Simulation summary

- RhPdO3 [Cmmm]: r²SCAN volume dependence of the magnetic moment, ∂ln m/∂ln V 1.85, B 207 GPa
- TiZnGd2O6 [P2_1/c]: HSE phonon mean-free-path at a normalised accumulated thermal conductivity of 0.5 at room temperature (Peierls–Boltzmann equation, HSE06) 36.5 nm, four-phonon scattering rate normalized to the total rate for heat-carrying phonons at room temperature (BTE at the HSE06 level) 8.7 %
- sodium hydrogen fluoride [R-3m], holes: HSE06 with spin–orbit coupling Seebeck coefficient at room temperature and a carrier concentration of 1e+18 cm⁻³ 795 uV/K, Seebeck coefficient at room temperature and a carrier concentration of 1e+19 cm⁻³ 597 uV/K, Seebeck coefficient at room temperature and a carrier concentration of 1e+20 cm⁻³ 399 uV/K, Seebeck coefficient at room temperature and a carrier concentration of 1e+21 cm⁻³ 207 uV/K
- Ba2CaAu4Ga3 [P-4m2]: r²SCAN volume per atom 24.6 A^3/atom
- Hf2NbB6 [P6/mmm]: r²SCAN formation energy per atom -0.97 eV atom⁻¹
- SnAuSr2 [P2_1/m]: r²SCAN average Sr Bader charge 1.36 e, average Au Bader charge -1.44 e, average Sn Bader charge -1.27 e
- ZrSc3C2Te2 [P3m1]: r²SCAN nearest-neighbour Sc–C distance 2.36 Å, nearest-neighbour Zr–C distance 2.36 Å, nearest-neighbour Sc–Te distance 2.93 Å, nearest-neighbour Zr–Te distance 2.95 Å
- Ca6GeO8 [Fm-3m], temp. 600 K: r²SCAN third-order anharmonic force in classically sampled thermal configurations as a percent of the harmonic force 22, four-phonon scattering as a percentage of all scattering of heat-carrying phonons 7, percent of lattice heat conduction due to interband phonon tunneling 16
- chalcopyrite cadmium tin phosphide [I-42d]: HSE06, corrected for spin-orbit coupling formation energy per atom -0.16 eV atom⁻¹; vs experiment: formation enthalpy = -89.8 kJ/mol, or -0.233 eV/atom
- Zn2YSbO6 [R3]: r²SCAN lowest Γ-point phonon frequency excluding acoustic modes (imaginary reported as negative) 82.38 1/cm, direction-averaged optical dielectric constant 4.043, zero-frequency electronic refractive index (directional average) 2.011, birefringence (ne − no) -0.036
- In7N3P3As [Imm2]: DFT-LDA computed Eg 0.00 eV
- Ag3TcBr2Cl6 [C2/m]: HSE computed Eg 0.00 eV
- Ba2HfOS3 [Immm]: r²SCAN Pugh's ductility index (B/G) 1.91, compressional wave velocity 4.77 km s⁻¹, transverse speed of sound 2.65 km s⁻¹, Debye velocity 2.95 km s⁻¹, TD 303 K, κL,min 0.67 W/m·K
- AlPtZr [P-62m]: DFT-LDA computed Eg 0.00 eV
- In3Mg8 [C2/m]: r²SCAN second-order elastic constant C11 70.7 GPa, second-order elastic constant C12 30.1 GPa, second-order elastic constant C13 30.8 GPa, second-order elastic constant C22 78.1 GPa, second-order elastic constant C23 28.6 GPa, second-order elastic constant C33 73.1 GPa
- CaZn2P2 [P-3m1]: HSE HSE06 hole complexity factor 1.2, smallest eigenvalue of the HSE06 hole effective mass tensor 0.36 mₑ, largest eigenvalue of the HSE06 hole effective mass tensor 0.66 mₑ, HSE06 minimum direct VB1–VB2 splitting near the VBM 0.03 eV, assured p-type complexity factor at the HSE06 level 1.2, assured m*_DOS,h (HSE06) 0.49 mₑ